ScW2Re2C4 (space group P-3m1) by r2SCAN meta-GGA → volume of the conventional unit cell (9 atoms) 99.18 Å³
Hf7 N8 Rb1 (space group P-6m2) by r2SCAN meta-GGA → volume of the conventional unit cell (16 atoms) 201.8 Å³
La3 Sn1 (space group Pm-3m) by PET-MAD-S 1.6 (machine-learned potential) → volume of the conventional unit cell (Z = 1) 129.3 Å³
wurtzite boron phosphide (space group P6₃mc) by GGA-PBEsol → volume of the conventional unit cell 46.18 Å³, number of formula units Z 2
zinc blende ZnTe by GGA-PBEsol → volume of the conventional unit cell 223.5 Å³, number of atoms in the cell 8
Ag1 La2 Si1 (space group Fm-3m) by BLYP → volume of the conventional unit cell 455.6 Å³, number of formula units Z 4, volume per atom 28.47 Å³
stannite CuZn₂GaS₄ by HSE06 hybrid DFT → volume of the conventional unit cell 311.4 Å³, number of formula units Z 2
Gd2 O4 Sn1 (space group Immm) by r2SCAN+rVV10 → volume of the conventional unit cell 200.1 Å³, number of formula units Z 2, volume per atom 14.29 Å³
Ba3Ca (space group Fm-3m) by r2SCAN+SOC → volume of the conventional unit cell 943.1 Å³, number of formula units Z 4
Al3 As1 Bi4 In2 (space group R3m) by DFT-LDA → volume of the conventional unit cell (hexagonal axes) 937.0 Å³, number of atoms in the cell 30, volume per atom 31.23 Å³
BaMnBr4 (space group I41/amd) by r2SCAN+U+rVV10 → volume of the conventional unit cell 917.5 Å³, number of atoms in the cell 24, volume per atom 38.23 Å³
Li1 N1 O1 Ti1 (space group Pmmn) by r2SCAN meta-GGA → volume of the conventional unit cell 72.64 Å³, number of atoms in the cell 8
Ta7 W1 (space group R-3m) by r2SCAN+rVV10 → volume of the conventional unit cell (hexagonal axes) 843.4 Å³, number of atoms in the cell 48
ZrTi4O10 (space group P-3m1) by rVV10 → volume of the conventional unit cell 185.9 Å³, number of atoms in the cell 15
K2ZnGe2O6 (space group C2221) by r2SCAN+rVV10 → volume of the conventional unit cell 662.2 Å³, number of atoms in the cell 44, volume per atom 15.05 Å³
Al5 Mg1 (space group P-6m2) by r2SCAN+rVV10 → volume of the conventional unit cell 100.4 Å³, number of formula units Z 1